Computed values

## GaFeNiO4 [P4122]
r2SCAN+U and HSE06 results
largest longitudinal piezoelectric stress constant: 0.00 C m⁻²
maximum longitudinal piezoelectric strain coefficient: 0.0 pC/N
maximum shear piezoelectric coefficient d: 0.0 pC/N
magnitude of the hydrostatic piezoelectric coefficient dh: 0.0 pC/N
highest longitudinal piezoelectric coefficient g: 0.0 mV m/N
maximum k_t²: 0.0 %

## TeOF2 [P21]
r²SCAN results
largest longitudinal piezoelectric stress constant: 0.45 C m⁻²
highest longitudinal piezoelectric coefficient g: 330 mV m/N
maximum k_t²: 7.6 %
peak electromechanical coupling k² of the shear thickness mode: 27.6 %
highest e31,f under substrate clamping: 0.90 C m⁻²
energy-harvesting figure of merit FOM_max: 6.4 GPa